Sb(01-12)/ML h-BN junction; r2SCAN+rVV10; W_ad (unrelaxed): 0.283 J/m2; sheet-to-surface distance: 3.644 Å; work function Φ of the contact: 4.276 eV; vacuum-level shift ΔE_vac upon sheet adsorption: -0.272 eV